r²SCAN+rVV10 gives BaBiO2Cl (Cmmm) a cell volume V of 438.8 Å³ and a number of atoms in the cell of 20. MACE-MPA-0 (machine-learned potential) predicts that MnPtNi2 (C2/m) has a cell volume V of 103.5 Å³ and a number of formula units Z of 2. r²SCAN+rVV10 gives C6H8MnN2O4S (Cmcm) a cell volume V (88 atoms) of 791.1 Å³. MACE-MPA-0 (machine-learned potential) predicts that TaV3Co2 (Fmm2) has a cell volume V of 321.3 Å³ and a number of formula units Z of 4. EAM (force field) gives Co2NiPtCu4 (P4mm) a cell volume V (Z = 1) of 94.45 Å³ and a volume per atom of 11.81 Å³. r²SCAN+rVV10 predicts that YInF6 (R-3) has a cell volume V (hexagonal axes) of 368.2 Å³ and a number of atoms in the cell of 24. r2SCAN gives W25Mo3GeAs (P4mm) a cell volume V of 474.6 Å³, a number of formula units Z of 1 and a volume per atom of 15.82 Å³. r2SCAN gives Ho2BiO2 (I4/mmm) a cell volume V of 197.3 Å³ and a number of formula units Z of 2. HSE06 predicts that SrCoGa (P4/nmm) has a cell volume V (6 atoms) of 139.7 Å³. r²SCAN+D3(BJ)-ATM predicts that ZrSn2Se6 (P-3m1) has a cell volume V of 236.5 Å³ and a number of atoms in the cell of 9. HSE06 gives Sr2LaF7 (P3m1) a cell volume V (Z = 1) of 149.7 Å³. PBEsol gives LaPtAuIn (R3m) a cell volume V (hexagonal axes, Z = 3) of 269.0 Å³. HSEsol gives CsAuSb (Cmcm) a cell volume V of 970.6 Å³ and a number of atoms in the cell of 24. r²SCAN+rVV10 predicts that Li3BiO4 (I-43m) (remark: doubtful: the cell isn't fully relaxed) has a cell volume V of 645.8 Å³ and a number of formula units Z of 8. PBEsol gives In2AlAs2Sb (I-4m2) a cell volume V of 338.7 Å³ and a number of formula units Z of 2. r2SCAN predicts that Rh2InSn (I4/mmm) has a cell volume V (8 atoms) of 133.9 Å³.